[r²SCAN+U] MgMn2O4 [Imma], at 600 K: phonon frequency below which 50% of the heat is carried for a grain size of 100 nm = 106 cm^-1, phonon frequency below which 90% of the heat is carried for a grain size of 100 nm = 317 cm^-1